First-principles data

Compound, Space group, Functional, Result
MgZr2Zn, P4mm, vdW-DF2, unit cell volume 86.64 Å³; number of formula units Z 1
In4SbBi3, I4mm, PBE, volume of the unit cell 491.6 Å³; number of atoms in the cell 16; volume per atom 30.72 Å³